Simulation summary

Crystal, Space group, Method, Result
C12H7N2O7Pr, "Cc, no. 9", r2SCAN+rVV10, conduction-band effective mass along b 1.7 m_e; electron mass parallel to the c-axis 2.2 m_e
Ac2NpPuN6, P21/c, DFT (r2SCAN), effective electron mass at 11° to the a* axis 2.2 m_e; conduction-band effective mass along b 4.0 m_e; electron m* at 11° relative to the c axis 7.2 m_e
SrAuF6 (strontium gold fluoride), "P-1, no. 2", DFT (r2SCAN), electron effective mass at 6° from [011] 16 m_e; electron effective mass at 12° from [01−1] 36 m_e; effective electron mass at 6° to the a* axis 39 m_e
Cs2NiFeS4, Fddd, r2SCAN+rVV10, a-axis electron effective mass 0.96 m_e; conduction-band effective mass along b 2.9 m_e